DFT results

MACE-MPA-0+D3(BJ) (machine-learned potential) gives monoclinic HfPt₂Se₈Sn [P2/m, No. 10] (-1.2% uniaxial strain parallel to [100]) a softest optical mode frequency at q = 0 (negative if unstable) of -55.99 1/cm.